Crystal	Symmetry	Method	Result
ordered Sr0.2Ca0.8Zn	P4/mmm, no. 123	r²SCAN	unit-cell volume (10 atoms) 253.2 Å³
Cl2INZn3	Pm, no. 6	PBEsol+D3(BJ)	unit cell volume (7 atoms) 142.3 Å³
ordered Na0.5Li0.5SnI3	R3, no. 146	MS0	conventional cell volume (hexagonal axes) 1157 Å³; number of atoms in the cell 30
CdHgS4Zn2	I-42m, no. 121	r²SCAN	volume of the conventional unit cell 359.4 Å³; number of formula units Z 2
CaCo2(P2O7)2	P1	r²SCAN+U	unit-cell volume (Z = 1) 248.2 Å³
IrPt2Rh	F222, no. 22	r²SCAN	unit cell volume 233.5 Å³; number of atoms in the cell 16
Li3SbO4	C2/m	AM05	volume of the unit cell (Z = 2) 154.2 Å³
Mg2ZnP2	P3m1	r²SCAN	unit cell volume (Z = 1) 91.45 Å³
ordered In0.5Ga0.5As0.25Sb0.75	P3m1, no. 156	PBEsol	unit cell volume (8 atoms) 240.7 Å³
beta-NNbO	-	PET-OMat-S (machine-learned potential)	volume of the unit cell (12 atoms) 133.4 Å³; volume per atom 11.12 Å³
Y3Zr7Pt6	P-62m	r²SCAN	cell volume V (Z = 1) 333.9 Å³; volume per atom 20.87 Å³
Au2SrZn4	P4_2/mnm, no. 136	r²SCAN	unit cell volume 261.7 Å³; number of formula units Z 2; volume per atom 18.69 Å³
Al5Co2Cu2Rh	C2/m, no. 12	r²SCAN	volume of the conventional unit cell (Z = 2) 266.4 Å³; volume per atom 13.32 Å³
rocksalt MgS	-	r²SCAN+D4	cell volume 138.5 Å³; number of atoms in the cell 8; volume per atom 17.31 Å³
Al2AsSb	Cm, no. 8	revPBE+D3	cell volume V 420.7 Å³; number of formula units Z 4
NiO5Sr3	P2_1/m, no. 11	r²SCAN+U	unit cell volume (18 atoms) 251.3 Å³